Computed values

r2SCAN with HSE06 band edges run on CuZn2InSe4 (copper zinc indium selenide) (space group I-42m, no. 121), Sn dopant on an In site finished: transition level above valence band (+1/0) = 1.21 eV, transition level below conduction band (+1/0) = 0.22 eV
r2SCAN with HSE06 band edges run on Cd4ZnS5 (cadmium zinc sulfide) (space group R3m, no. 160), S-site vacancy, at (0, 0, 0.45), Wyckoff 3a (remark: further charges may be stable) finished: transition level above valence band (+2/0) = 1.56 eV, transition level below conduction band (+2/0) = 0.64 eV